Simulation summary

- Ru-Au-Al compound Ru5AuAl6 (space group No. 71): DFT-r2SCAN plasma frequency 4.59 eV, rms Fermi velocity 6.05 ×10⁵ m/s, resistivity times mean free path 14.9 ×10⁻¹⁶ Ω m², lowest plasma frequency 3.64 eV, highest plasma frequency 5.01 eV, resistivity times mean free path along best axis 12.2 ×10⁻¹⁶ Ω m²
- InNbO3 (indium niobium oxide) (space group No. 148): HSE06 with spin–orbit coupling undoped conductivity over relaxation time (900 K) 0.0010 ×10¹⁸ per Ω m s
- EuBiV2O8 (space group I-4m2): DFT-r2SCAN sizes of spin moments (with spin-orbit coupling, Eu) 5.91 μB
- In2AlN3 (indium aluminum nitride) (space group No. 36), (010)-oriented surface: DFT-r2SCAN surface energy 1.72 J/m2